Calculated properties

BaMgS4 (P4/nbm) was studied in DFT-r2SCAN, where its volume equals 22.1 Å³/atom.

intermetallic Pd2Bi (I4/mmm, no. 139) was studied in DFT-PBE, where its volume equals 19.7 Å³/atom.